Computed values

Task: estimate the r2SCAN+rVV10 result for AgIn3As2Te2 (space group P-4m2, No. 115).
Answer: thermal-conductivity-weighted median phonon mean free path at 300 K from r2SCAN BTE calculations 19.2 nm and four-phonon (4ph) share of scattering among the phonons responsible for heat transport at 300 K from the Peierls–Boltzmann equation in r2SCAN 29.1 %

Task: estimate the HSE06 result for a (100) slab of Bi3ScSe6 (space group P21/m, No. 11) (outermost layer Bi, subsurface Se, from the bulk band edges).
Answer: surface ionization potential (IP) 5.05 eV

Task: estimate the r2SCAN + spin-orbit coupling result for holes in the valence band of SnTaF7 (space group P21/m, No. 11).
Answer: thermoelectric power at 300 K and a carrier density of 1e+18 cm⁻³ 760 uV/K, thermoelectric power at 300 K and a carrier density of 1e+19 cm⁻³ 562 uV/K, thermoelectric power at 300 K and a carrier density of 1e+20 cm⁻³ 363 uV/K and thermoelectric power at 300 K and a carrier density of 1e+21 cm⁻³ 164 uV/K

Task: estimate the PBE0 result for a Lu–N defect pair (Lu_{Hf}–N_{O}) in baddeleyite-type HfO2.
Answer: binding energy of the complex (positive = bound) for Lu_{Hf}^- + N_{O}^- → (Lu_{Hf}–N_{O})^2- -0.40 eV

Task: estimate the r2SCAN+rVV10 result for rhombohedral MoS2(0001) covered by monoclinic ScAl3N4(010) [wurtzite (11-20)].
Answer: interfacial work of separation 0.44 J/m^2, shortest nearest-neighbor distance across the interface 2.85 Å and interfacial dipole shift -0.28 eV

Q: What does r2SCAN+rVV10 give for K2ThSb2O6 (space group P-3m1)?
A: The calculated minimum direct band gap is 3.86 eV and the calculated E_g (with SOC) is 3.60 eV.

Q: What does HISS give for a (010) slab of FrLi2As (space group Pmmn, No. 59) (14.1 Å thin film)?
A: The calculated bandgap is 1.27 eV.

Task: estimate the r2SCAN+rVV10 result for ordered PbI1.75Br0.25 (space group P3m1, No. 156).
Answer: occupation n_6s per Pb atom 2.0, normalized first moment of the occupied Pb 6s projected density of states about the VBM -6.89 eV, occupation n_6p per Pb atom 1.6, occupation n_5p per I atom 5.3, normalized first moment of the occupied I 5p projected density of states about the VBM -1.53 eV and occupation n_4p per Br atom 5.4

Task: estimate the r2SCAN+rVV10 result for a (010) slab of Dy9S8F11 (space group C2/m, No. 12) (same facet, different termination).
Answer: surface energy γ 0.71 J/m^2

Task: estimate the r2SCAN result for LaZnSn2 (space group P4/nmm, No. 129).
Answer: G-modulus 31.9 GPa, elastic modulus 80.9 GPa, ν 0.27, D_calc 7.05 g/cm^3, bulk modulus 57.6 GPa and A_U 0.69

Task: estimate the PBEsol result for neutral Si on the C site (next to 3 Ta and 3 Ti) in TaTi2C2Si (space group P-3m1, No. 164) (relative to the pure elements, supercell of 48 atoms).
Answer: defect formation enthalpy ΔH_f 3.91 eV

Q: What does r2SCAN give for Ti5Sn2C3 (space group R-3m)?
A: The plasma energy is 4.03 eV, the Fermi velocity v_F (rms) is 5.08 ×10⁵ m/s, the interconnect figure of merit ρλ is 16.4 ×10⁻¹⁶ Ω m², the ħω_p,min is 2.43 eV, the maximum plasma frequency is 4.63 eV and the ρ_0λ along the best axis is 12.6 ×10⁻¹⁶ Ω m².

Q: What does HSE06+D3(BJ) give for C8H12O4 (space group P-1, No. 2) (at p = 4 GPa)?
A: The average electron effective mass is 3.29 m_0.

Task: estimate the r2SCAN+rVV10 result for CsLiIn2Cl8 (space group R-3, No. 148).
Answer: cell volume per atom 27.3 Å³ per atom

Q: What does r2SCAN give for Ga7P6Sb (space group R3m, No. 160)?
A: The cell volume per atom is 21.3 Å³ per atom.

Task: estimate the diffusion Monte Carlo on cohesion (with LDA's fixed nodes, against r2SCAN) result for MgBe2Se3 (space group Cc, No. 9).
Answer: DMC correction to the cohesive energy -0.05 eV/atom

Task: estimate the r2SCAN + spin-orbit coupling result for WPd6Al (space group P4/mmm, No. 123).
Answer: net spin magnetization 0.06 T

Q: What does r2SCAN give for CaRu4B4 (space group P42/n, No. 86) (remark: metallic, and in good metals electrons carry most of the heat)?
A: The K/μ is 2.64, the speed of longitudinal sound waves is 6.84 km s⁻¹, the transverse sound velocity is 3.43 km s⁻¹, the average acoustic velocity is 3.85 km s⁻¹, the Debye temperature T_D is 496 K and the amorphous limit of the lattice thermal conductivity is 1.4 W/m-K.

Task: estimate the LDA result for PtNiSi4 (space group R-3m, No. 166).
Answer: DOS near E_F (about ±0.2 eV) 0.310 states/eV per atom

Task: estimate the r2SCAN+rVV10 shifted to the HSE06 gap result for Tl3ErBi2Se6 (space group C2/m, No. 12).
Answer: index of refraction for b-polarized light (589 nm) 4.45, RI (589 nm, ⊥ bc plane) 4.48 and refractive index n in the crystallographic c direction at λ = 589 nm 4.67

Q: What does r2SCAN give for Ti6PdC4 (space group Cmcm, No. 63)?
A: The unscreened Drude ħω_p is 2.88 eV, the smallest principal Drude plasma energy ħω_p is 1.64 eV, the energy of the lowest plasmon mode is 11.57 eV, the absorptance averaged over the solar spectrum in the opaque limit is 46 %, the fraction of daylight transmitted by a 10-nm-thick film is 28 % and the hyperbolic bandwidth is 0.00 eV.

Task: estimate the r2SCAN result for LuIrB4 (space group Pbam).
Answer: cell volume per atom 9.9 Å³ per atom

Task: estimate the HSE06 result for a Eu dopant on an Al site in Al0.4286N0.1429O0.4286 glass (remark: this method missed its lab check in oxides; a learned potential made the glass; often inside a band).
Answer: spread (1σ) across sites of the vertical defect level above E_v for charge 0 to +1 0.22 eV

Q: What does r2SCAN+rVV10 give for Bi2PdF8 (space group C2/m, No. 12)?
A: The size of the spin moment per palladium atom with spin-orbit interaction included is 1.42 Bohr magnetons.